DFT results

Au5La2Si3 (space group Ibam, No. 72)
functional: DFT-r2SCAN
Drude plasma energy ħΩ_p: 3.45 eV
root mean square (RMS) electron velocity on the Fermi surface: 4.84 ×10⁵ m/s
ρ_0 × λ: 21.1 ×10⁻¹⁶ Ω m²
minimum unscreened plasma frequency: 3.36 eV
maximum plasma energy ħω_p: 3.55 eV
resistivity scaling figure of merit ρλ for the best axis: 20.3 ×10⁻¹⁶ Ω m²

BaAcAlS4 (space group P21/m)
functional: r2SCAN+rVV10
S 3p orbital occupancy per atom: 4.9
sulfur 3p band centre (filled states only, valence band top at zero): -1.92 eV

CCoSi2WY2 (space group Cm, No. 8)
functional: DFT-r2SCAN
remark: metallic, and in good metals electrons carry most of the heat
bulk modulus divided by modulus of rigidity: 1.94
longitudinal sound velocity v_L: 5.61 km/s
shear wave velocity: 3.10 km/s
average acoustic velocity: 3.46 km/s
Debye temp.: 404 K
κ_L,min: 1.0 W/m·K

Al3RhY (space group Pnma, No. 62)
functional: DFT-r2SCAN
average Bader volume per Y atom: 17.1 Å³
average Bader volume per Rh atom: 35.2 Å³
average Bader volume per Al atom: 13.6 Å³

rhombohedral RbHoS2 (10-14)/X1-La2SiO5 (010) interface
functional: r2SCAN+rVV10 with HSE06 band edges
remark: 4f levels left out
band offset VBM(film) − VBM(substrate): 1.97 eV
band offset CBM(film) − CBM(substrate): -1.11 eV

Co17Mo12 (space group R3m, No. 160)
functional: DFT-r2SCAN
mass per unit volume: 9.13 g/cm3
decomposition energy (negative if stable): 416 meV atom⁻¹
cohesive energy of the solid: 4.68 eV atom⁻¹
electronic DOS g(E_F): 0.76 per eV per atom

AuCuF5 (space group P-1, No. 2), at T = 300 K
functional: DFT-r2SCAN
v_median of heat carriers along the axis of smallest κ: 1.1 km/s
median lifetime of heat-carrying phonons along the direction of lowest thermal conductivity: 2.5 ps

C6H12O (space group Pc, No. 7)
functional: r2SCAN+rVV10
C11: 25.8 GPa
C12: 8.5 GPa
C13: 6.1 GPa
C22: 18.1 GPa
C23: 6.8 GPa
C33: 17.9 GPa

Tl2CdZnBr6 (space group P1)
functional: r2SCAN+rVV10
mean atomic volume: 31.7 Å3/atom

AuBiSe2(101) surface (space group P2/m, No. 10)
functional: r2SCAN+rVV10
remark: perhaps lowered by a distortion
surface formation energy: 0.32 J m-2

Ga4Ge2RhSr (space group P4/mmm, No. 123)
functional: DFT-r2SCAN
main component V_zz of the EFG tensor at Sr: 2.97 ×10²¹ V/m²
quadrupole asymmetry parameter for strontium: 0.00
size of the Sr NMR quadrupolar coupling C_Q: 21.9 MHz
frequency of the uppermost Sr NQR line: 3.65 MHz
main component V_zz of the EFG tensor at Rh: -2.58 ×10²¹ V/m²
quadrupole asymmetry parameter for rhodium: 0.00

Mg6S5Se (space group C2/m, No. 12)
functional: r2SCAN + SOC
SOC-corrected r2SCAN band gap: 3.17 eV